Simulation summary

Ga$_2$Al$_2$N$_3$As (Cmm2) / mBEEF / volume of the unit cell: 214.6 Å³ / number of formula units Z: 2 / volume per atom: 13.41 Å³
Hf$_3$Al$_5$ (Pmmm) / GGA-PBEsol / cell volume: 140.9 Å³ / number of formula units Z: 1
Tl$_2$VBr$_2$Cl$_4$ (Immm) / r²SCAN+U+rVV10 / cell volume: 476.3 Å³ / number of formula units Z: 2
Ru$_3$Co (Pmm2) / GGA-PBEsol / volume of the unit cell: 50.35 Å³ / number of formula units Z: 1
ZrMoAl$_6$ (P4/mmm) / HISS / cell volume (8 atoms): 126.7 Å³
Li$_2$Rh$_3$Si$_5$ (Ibam) / r2SCAN meta-GGA / unit cell volume: 598.8 Å³ / number of formula units Z: 4 / volume per atom: 14.97 Å³
Hf$_2$TaMoSi$_4$ (Pmm2) / SevenNet-l3i5 (machine-learned potential) (remark: doubtful: it relaxed to a cell whose proportions differ from the given one's by over 8%) / volume of the conventional unit cell (Z = 1): 135.3 Å³ / volume per atom: 16.91 Å³
HfMoN$_2$ (P$\bar{6}$m2) / GGA-PBE / cell volume V: 43.52 Å³ / number of atoms in the cell: 4 / volume per atom: 10.88 Å³